BeO (101̄0) deposited on cubic GeTe (100) / r²SCAN+rVV10 with HSE06 band edges / valence band offset E_v(BeO) − E_v(GeTe) -4.07 eV / conduction band offset E_c(BeO) − E_c(GeTe) 5.25 eV
La₅CoAl₂ [Pbam] / r²SCAN / elastic modulus c44 25.5 GPa / elastic modulus c55 22.1 GPa / elastic modulus c66 13.2 GPa
Sn₆TeSe₂S₃ [C2/m] / r²SCAN+rVV10 / elastic modulus c11 81.3 GPa / elastic modulus c12 18.9 GPa / elastic modulus c13 17.4 GPa / elastic modulus c22 74.5 GPa / elastic modulus c23 40.2 GPa / elastic modulus c33 53.1 GPa
PtSBr₂ [P2₁/m], -2% biaxial strain in the (100) plane / r²SCAN+rVV10 / mean atomic volume 24.4 A^3/atom
NiSn₃F₉ [Cc] / HSE / largest magnitude of the magnetisation integrated over one Ni-centred atomic sphere 1.75 μB / largest magnitude of the magnetisation integrated over one Sn-centred atomic sphere 0.13 μB
TiFeAl [Cmcm] / r²SCAN / crystal density 5.06 g/cc
CuGa₃As₂Se₂ [P4̄m2], Cu on the Ga site, site 1d at 0 0 0.5 / HSE (remark: further charges may be stable) / transition level ε(0/-) measured from the VBM 0.05 eV / transition level ε(0/-) measured down from the CBM 0.92 eV / transition level ε(-/2-) measured from the VBM 0.20 eV / transition level ε(-/2-) measured down from the CBM 0.77 eV
CaSb₄Te₇ [P3̄m1] / HSE06 + SOC / intrinsic Seebeck coefficient at 300 K with DOS scattering 78 μV/K / intrinsic Seebeck coefficient at 600 K with DOS scattering -58 μV/K / intrinsic Seebeck coefficient at 900 K with DOS scattering -74 μV/K